Simulation summary

Crystal & Space group & System & Method & Result \\
\hline
scheelite CaWO$_4$ & - & calcium vacancy diffusion, ion charge: 2, path: the easiest & HSE06 on a learned potential's paths & barrier height for migration 1.85 eV \\
CuGeO$_3$ & #12 & - & r2SCAN+U+rVV10 & number of electrons in occupied 3d states per Cu atom 9.2; occupied Cu 3d band center relative to the valence band maximum -3.16 eV; number of electrons in occupied 4s states per Ge atom 0.5; occupied Ge 4s band center relative to the valence band maximum -7.77 eV; number of electrons in occupied 4p states per Ge atom 1.0; occupied Ge 4p band center relative to the valence band maximum -4.74 eV \\
CrPd$_9$Ga$_2$ & #123 & - & r2SCAN & average QTAIM charge of Cr 1.05 e; average QTAIM charge of Pd -0.27 e; average QTAIM charge of Ga 0.68 e \\
CaYAlO$_4$ & #39 & - & G0W0 from r2SCAN (with r2SCAN's spin-orbit coupling added) & theoretical min. direct gap (G0W0, incl. SOC) 6.54 eV; smallest vertical gap minus band gap by single-shot GW including spin-orbit effects 0.00 eV \\
TlPbMnCl$_5$ & #15 & - & r2SCAN+U+rVV10 & electron effective mass m$_e$* along the b direction 0.80 m_0; m$_e$* at 6° from [101] 1.1 m_0; m$_e$* at 11° from [10$\bar{1}$] 2.1 m_0 \\
InGa$_5$P$_6$ & #157 & - & GFN1-xTB (tight binding) & bulk modulus K 71 GPa \\
ScTiTaMoC$_4$ & #186 & - & r2SCAN & calculated density 7.98 g cm⁻³; energy relative to the most stable decomposition products 8 meV/atom; crystal binding energy relative to isolated atoms 7.32 eV/atom; density of states at the Fermi energy 0.08 per eV per atom \\
Ag$_5$I$_4$Cl & #160 & - & r2SCAN & theoretical band gap 1.56 eV \\
SrWN3 & C2/m & - & r2SCAN & atomic volume 16.2 Å^3/atom \\
Rb$_3$Ag$_2$GaSeS$_3$ & #14 & - & r2SCAN+rVV10 & magnetization M 0.00 Bohr magnetons per atom \\
TaSi$_2$/CdSe(000$\bar{1}$) & - & - & r2SCAN & interfacial energy per unit area (γ$_{int}$) 1.57 J m⁻² \\
Mg$_2$NiAu & #225 & - & HSE06 & mean density of states in a window of roughly ±0.2 eV centred on E$_F$ 0.314 states/eV per atom; mean Fermi velocity ⟨v$_F$⟩ 10.97 10⁵ m/s \\